FeLi4NiO10Sc4 (C2/c) by r²SCAN+U -> crystallographic density Dx 4.05 g cm⁻³, signed distance to the hull of all other phases (positive above) 24 meV/atom
K2Li2Se4Th (C2/m) by r²SCAN+rVV10 -> Li quadrupolar coupling constant CQ (absolute value) 0.031 MHz, frequency of the uppermost Li NQR line 0.018 MHz, electric field gradient Vzz at Th 13.3 ×10²¹ V/m², η of the EFG at Th 0.10, Th quadrupolar coupling constant CQ (absolute value) 1000 MHz, frequency of the uppermost Th NQR line 299 MHz
Al3CoMn2 (C2/m) by DFT-r2SCAN -> stabilisation energy of spiral magnetic order with respect to the lowest-energy collinear order 0.0 meV per magnetic atom, twist rate of the spin spiral 0 ° per nm, deviation from collinearity of the nearest mutually rotated spins in the spin spiral 0.00 degrees, fractional lowering of the spin-twist energy by competing exchange 10 %
C18H22N4O4 (P-1) by r²SCAN+rVV10 -> electron effective mass mn* (density of states) 4.6 m0, CB effective density of states at 300 K 2.5e+20 cm⁻³, gap to the next-higher conduction band 2.14 eV, valence-band density-of-states effective mass 23 m0, effective DOS Nv (T = 300 K) 2.8e+21 cm⁻³, energy separation between the two highest valence bands 0.00 eV
MnN2Na2 (Ibam) by DFT-r2SCAN -> me* along c 0.66 m0, a-axis electron effective mass 4.2 m0, effective electron mass in the b direction 6.9 m0
Sc6BSe5 (C2/m) by DFT-r2SCAN -> real relative permittivity (n² − k²) at 633 nm 4.5, imaginary permittivity ε″ at 633 nm 8.3
Hf4S3Se3Te2 (P3m1) by r²SCAN+rVV10 -> volume 26 Å^3/atom
KOTl (C2/m) by DFT-r2SCAN -> effective mass of holes at an angle of 23° to [101] 1.0 m0, hole mass along the b-axis 2.2 m0, effective mass of holes at an angle of 17° to [10−1] 2.8 m0
C12H16CaK2N12O16 (C2/m), nitrogen vacancy (VN), 4g, (x, y, z) = (0, 0.15, 0), μi fixed by the compound's decomposition phases by r²SCAN+rVV10 with HSE06 band edges (remark: further charges may be stable) -> formation energy at the VBM for charge state +1 -1.10 eV, formation energy at the VBM for charge state 0 1.95 eV, formation energy at the VBM for charge state -1 6.92 eV
Hf2O8SiSn (Cmm2) by revPBE0 -> theoretical lowest direct band-gap energy E_dir 5.508 eV
C8H4CaO4 (P21/c) by DFT-HSE06 -> theoretical monolayer energy gap 5.27 eV
RbSe6 (C2/c) by r²SCAN+rVV10 -> orbital-resolved DOS at EF for Se 4p (eV⁻¹ per Se atom) 0.13